Simulation summary

DFT (PBEsol) gives TlNiF6 in R-3, no. 148 a cell volume (hexagonal axes, 24 atoms) of 315.2 Å³ and a volume per atom of 13.14 Å³.
DFT (PBEsol) predicts that C15 NbCo2 (remark: doubtful) has a cell volume of 292.3 Å³ and a number of formula units Z of 8.
DFT (r2SCAN) predicts that Ti4MoRe5 in P4/mmm, no. 123 has a cell volume of 150.1 Å³, a number of atoms in the cell of 10 and a volume per atom of 15.01 Å³.
DFT (LDA) predicts that GaB2N2P in P3m1, no. 156 has a cell volume (Z = 1) of 56.94 Å³ and a volume per atom of 9.490 Å³.
DFT (PBE) gives Cr2AuPb2 in I41/amd a cell volume of 465.0 Å³ and a number of atoms in the cell of 20.
optB88-vdW predicts that AgSe in C2/m, no. 12 (remark: doubtful: it relaxed to a cell whose proportions differ from the given one's by over 8%) has a cell volume (8 atoms) of 171.4 Å³.
PET-OMat-S (machine-learned potential) predicts that NiRu3Al4 in Im-3m, no. 229 has a cell volume of 211.0 Å³ and a number of formula units Z of 2.
r²SCAN+D3(BJ) predicts that H8TiP2F6 in P-3m1 has a cell volume (Z = 1) of 178.1 Å³.
DFT (PBEsol) gives bismuth(III) selenide in P21/m, no. 11 a cell volume (10 atoms) of 305.4 Å³ and a volume per atom of 30.54 Å³.
DFT (PBE) predicts that Dy4RhNi6Sn6 in Im-3m has a cell volume of 642.9 Å³ and a number of atoms in the cell of 34.
r²SCAN+rVV10 gives Mg2Hg2Te3Se in C2, no. 5 a cell volume (16 atoms) of 516.0 Å³.
DFT (PBEsol) gives Ba2ZrTiO6 in P4/mmm a cell volume of 136.0 Å³, a number of formula units Z of 1 and a volume per atom of 13.60 Å³.
PET-OMAD-S (machine-learned potential) gives Sr2OsH6 in Fm-3m, no. 225 a cell volume of 429.7 Å³ and a number of formula units Z of 4.
SOGGA predicts that CsAgPo in P4/nmm, no. 129 has a cell volume of 214.4 Å³ and a number of formula units Z of 2.
DFT (LDA) predicts that VPd in P4/mmm, no. 123 has a cell volume (2 atoms) of 26.51 Å³.
HSEsol predicts that CuAu-I ordered InGaAs2 in P-4m2 has a cell volume of 99.44 Å³ and a number of formula units Z of 1.
DFT (r2SCAN) predicts that Y3IrO in Cmcm has a cell volume of 406.4 Å³ and a number of atoms in the cell of 20.
DFT (LDA) gives InPS2Se2 in P1, no. 1 a cell volume of 146.2 Å³, a number of formula units Z of 1 and a volume per atom of 24.37 Å³.
r²SCAN-L predicts that KTlZn2P2 in P-3m1, no. 164 has a cell volume (Z = 1) of 143.5 Å³ and a volume per atom of 23.92 Å³.
r²SCANh predicts that PbTi7Si16O48 in P2, no. 3 has a cell volume of 842.4 Å³ and a number of formula units Z of 1.
PET-MAD-S 1.6+D3(BJ) (machine-learned potential) gives Sb4S3Se3 in Pm, no. 6 a cell volume (20 atoms) of 522.4 Å³ and a volume per atom of 26.12 Å³.
DFT (LDA) predicts that perovskite KMgF3 in Pm-3m has a cell volume (5 atoms) of 61.02 Å³.
DFT (PBEsol) predicts that TiMoN2 in P-6m2 has a cell volume (4 atoms) of 38.84 Å³.
DFT (r2SCAN) predicts that MgHg5S6 in R32 has a cell volume (hexagonal axes, 36 atoms) of 914.5 Å³ and a volume per atom of 25.40 Å³.
MACE-MPA-0 (machine-learned potential) gives Sc2Nb2O7 in Fd-3m, no. 227 a cell volume of 1011 Å³, a number of formula units Z of 8 and a volume per atom of 11.49 Å³.
DFT (r2SCAN) gives Cu2ZnSiTe2Se2 in C2 a cell volume of 380.0 Å³ and a number of formula units Z of 2.
MACE-MPA-0 (machine-learned potential) gives AuCd2GaO4 in I-42m, no. 121 a cell volume of 250.1 Å³, a number of formula units Z of 2 and a volume per atom of 15.63 Å³.
DFT (r2SCAN) gives Ba3ZnIn2 in Cmmm, no. 65 a cell volume (Z = 2) of 445.0 Å³.
DFT (r2SCAN) predicts that LiNbSe3 in C2, no. 5 has a cell volume of 221.7 Å³ and a number of formula units Z of 2.
PET-OMat-S (machine-learned potential) gives Co2FeAl in Fm-3m a cell volume (16 atoms) of 184.4 Å³.
BLYP gives beta-potassium sulphate a cell volume of 477.1 Å³ and a number of formula units Z of 4.
DFT (r2SCAN) predicts that NaCuNb2O6 in C2/m, no. 12 has a cell volume (40 atoms) of 550.0 Å³.